{"compound": "CaCSbF", "space_group": "Immm", "method": "DFT-r2SCAN", "atomic volume [Å^3/atom]": 19.6}
{"compound": "C10H13N5OS", "space_group": "C2", "method": "r2SCAN+rVV10", "first-neighbor distance r(H–N) [angstrom]": 1.01, "first-neighbor distance r(C–H) [angstrom]": 1.08, "first-neighbor distance r(C–N) [angstrom]": 1.30, "first-neighbor distance r(C–O) [angstrom]": 1.36, "first-neighbor distance r(C–S) [angstrom]": 1.68}
{"compound": "Cd2ZnSe3", "space_group": "P3m1", "system": "lattice fixed to that of Cd2ZnS3", "method": "DFT-PBEsol", "average nearest-neighbor distance ⟨d_NN⟩ [angstrom]": 2.439, "⟨d⟩ from the Se site to its 4 NNs [angstrom]": 2.463}
{"compound": "UCm2N4", "space_group": "Pbam", "method": "DFT-r2SCAN", "Cm-site μ_spin magnitude (incl. SO coupling) [Bohr magnetons]": 6.14}